r2SCAN+rVV10 run on melt-quenched amorphous La0.58Sr0.42Ox (remark: a learned potential made the glass; this method failed its lab check; its conductivities tend to be low) finished: Allen-Feldman thermal conductivity at 600 K = 0.752 W/(m K)
r2SCAN+rVV10 run on melt-quenched amorphous Te0.37As0.32Ge0.31 (remark: a learned potential made the glass; this method failed its lab check; its conductivities tend to be low) finished: Allen-Feldman thermal conductivity at 100 K = 0.134 W/(m K), Allen-Feldman thermal conductivity at 150 K = 0.141 W/(m K), Allen-Feldman thermal conductivity at 200 K = 0.144 W/(m K), Allen-Feldman thermal conductivity at 250 K = 0.145 W/(m K), Allen-Feldman thermal conductivity at 400 K = 0.147 W/(m K), Allen-Feldman thermal conductivity at 500 K = 0.147 W/(m K)
r2SCAN+rVV10 run on melt-quenched amorphous lanthanum hafnium oxynitride (La0.62Hf0.38O0.935N0.503) (remark: a learned potential made the glass; this method failed its lab check; its conductivities tend to be low) finished: Allen-Feldman thermal conductivity at 600 K = 0.792 W/(m K)
r2SCAN+rVV10 run on amorphous Hf76Zr17Y7 oxynitride with 47% N (remark: a learned potential made the glass; this method failed its lab check; its conductivities tend to be low) finished: Allen-Feldman thermal conductivity at 100 K = 0.411 W/(m K), Allen-Feldman thermal conductivity at 150 K = 0.558 W/(m K), Allen-Feldman thermal conductivity at 200 K = 0.671 W/(m K), Allen-Feldman thermal conductivity at 250 K = 0.755 W/(m K), Allen-Feldman thermal conductivity at 400 K = 0.891 W/(m K), Allen-Feldman thermal conductivity at 500 K = 0.933 W/(m K)
r2SCAN+rVV10 run on melt-quenched amorphous Se0.67Sb0.23Ge0.1 (remark: a learned potential made the glass; this method failed its lab check; its conductivities tend to be low) finished: Allen-Feldman thermal conductivity at 100 K = 0.137 W/(m K), Allen-Feldman thermal conductivity at 150 K = 0.145 W/(m K), Allen-Feldman thermal conductivity at 200 K = 0.148 W/(m K), Allen-Feldman thermal conductivity at 250 K = 0.149 W/(m K), Allen-Feldman thermal conductivity at 400 K = 0.151 W/(m K), Allen-Feldman thermal conductivity at 500 K = 0.151 W/(m K)
r2SCAN+rVV10 run on melt-quenched amorphous Si0.65Y0.27Al0.08Ox (remark: a learned potential made the glass; this method failed its lab check; its conductivities tend to be low) finished: Allen-Feldman thermal conductivity at 600 K = 0.893 W/(m K)
r2SCAN+rVV10 run on melt-quenched amorphous ZnMgOx (Zn:Mg = 74:26) (remark: a learned potential made the glass; this method failed its lab check; its conductivities tend to be low) finished: Allen-Feldman thermal conductivity at 600 K = 0.910 W/(m K)
r2SCAN+rVV10 run on melt-quenched amorphous Ta0.5Y0.5Ox (remark: a learned potential made the glass; this method failed its lab check; its conductivities tend to be low) finished: Allen-Feldman thermal conductivity at 600 K = 0.896 W/(m K)